DFT results

rhombohedral NiCuF6 (R-3, #148) by r2SCAN+U → heat of formation -1.74 eV/atom